Calculated properties

MACE-MPA-0 (machine-learned potential) predicts that Ti2CuGa [I4/mmm] has a cell volume per atom of 15.2 Å^3/atom.

DFT-r2SCAN gives Li2Cu5S5 [P3m1] a density of 4.30 g/cm3, a cohesive energy of 3.62 eV atom⁻¹ and a total DOS at the Fermi energy of 0.649 per eV per atom.

DFT-r2SCAN predicts that K2Cd(N3)4 [C222] has a density of 2.23 g/cm3, a decomposition energy (negative if stable) of 273 meV per atom and a cohesive energy of 3.85 eV atom⁻¹.

DFT-PBEsol gives ScAlN2 [P4/mmm] (+2.4% uniaxial strain along [110]) a strain averaged over the two transverse directions of -0.537 %.

DFT-r2SCAN gives the (103) surface plane of CaRh2P2 [I4/mmm] a specific surface energy of 0.83 J m⁻².

r²SCAN+rVV10 gives Rb3Lu2Cl9 [P-3m1] a formation energy of -2.53 eV atom⁻¹.

DFT-r2SCAN predicts that BaNiO2 [Fdd2] has a formation energy of -1.84 eV atom⁻¹.

r²SCAN predicts that the 4H polytype of SiC containing 10^20.5 Al dopant atoms/cm³ after growth at 2200 °C with anion share 0.7 has a log₁₀ of the free-hole density n_h in cm⁻³ of 20.50 and a supersaturation in energy terms of -0.109 eV.

r²SCAN+rVV10 predicts that SiBPF10 [Cm] has a calculated bandgap energy of 6.19 eV.

DFT-r2SCAN gives SrMoS4 [I41/a] a cell volume per atom of 26.3 Å^3/atom.

DFT-r2SCAN gives LiAsTeSe [Cm] a density of 4.83 g/cm3 and a decomposition energy (negative if stable) of 19 meV per atom.

DFT-r2SCAN gives RbCu4TeS2 [P4/mmm] a lowest principal resistivity ρ_min at room temperature (phonon scattering only) of 29.49 micro-ohm cm, a maximum-to-minimum directional resistivity ratio of 18.62, a Ziman resistivity ρ_e-ph at T = 77 K (r²SCAN) of 8.38 micro-ohm cm, a r2SCAN relative temperature coefficient of the electron-phonon resistivity, d(ln ρ)/dT, at room temperature of 0.35 % per K, a Drude mean free time of electrons at room temperature from the r2SCAN functional of 17.1 fs and a plasma energy ħω_p (r2SCAN) of 2.58 eV.

DFT-r2SCAN gives PdPb7Bi2 [I-4] a density of 10.61 g/cm3, a decomposition energy (negative if stable) of 23 meV per atom, a cohesive energy of 2.89 eV atom⁻¹ and a total DOS at the Fermi energy of 0.40 per eV per atom.

DFT-PBE gives MnO3Cl [Cmc21] a formation energy of -0.99 eV atom⁻¹.

DFT-r2SCAN gives Pm2Bi4O9 [C2/m] (remark: 4f moments left out) a net magnetization of 0.00 μ_B/atom.

DFT-PBEsol gives Th2MgTe [Fm-3m] (wavelength: 633, thickness: 10) a lowest principal plasma energy of 3.85 eV, a reflectance R at λ = 633 nm of 72 %, a −ε_1/ε_2 at 633 nm of 0.84, a lightness in CIE L*a*b* colour space of 87, a red–green coordinate a* of -1 and a colour coordinate b* of 5.

Boltzmann equation in r²SCAN+rVV10 predicts that K3InP2 [Ibam] (temperature: 300) has an isotropic average of the lattice thermal conductivity tensor at room temperature (Boltzmann transport, r2SCAN meta-GGA) of 1.14 W/mK.

DFT-r2SCAN gives Na3CuC4 [I-4m2] an electronic contribution to the dielectric constant from r2SCAN of 3.22.

DFT-r2SCAN gives B1 titanium monocarbide (under biaxial strain of -0.8% in the (110) plane) a frequency of the lowest Γ-point optical mode (negative values denote imaginary frequencies) of 509.7 cm-1.

DFT-r2SCAN gives HgFe2S4 [P-42m] a cell volume per atom of 22.4 Å^3/atom.

r²SCAN+rVV10 gives Rb2CaSnPo4 [Cmc21] a density of 6.11 g/cm3, a decomposition energy (negative if stable) of 23 meV per atom and a cohesive energy of 3.04 eV atom⁻¹.

DFT-PBEsol gives B1 calcium sulphide (under biaxial strain of +1.6% in the (111) plane) a frequency of the lowest Γ-point optical mode (negative values denote imaginary frequencies) of 218.9 cm-1, an orientation-averaged phonon thermal conductivity at room temperature of 22.73 W/mK, a κ_L (⊥ c, 300 K) of 22.58 W/mK, a c-axis phonon thermal conductivity κ_ph at room temperature of 23.02 W/mK and an isotropic average of the lattice thermal conductivity tensor at room temperature in the absence of isotopic disorder of 24.32 W/mK.

DFT-r2SCAN predicts that Ba3SrN2F2 [Cm] has a cell volume per atom of 21.9 Å^3/atom.

In experiments on BaSe (NaCl type, Fm-3m) at ambient pressure, the smallest direct gap is 3.66 eV (single crystal, 2 K, direct gap at X point). DFT-PBEsol gives rocksalt barium selenide (8 GPa) a calculated direct gap E_g,dir of 1.570 eV.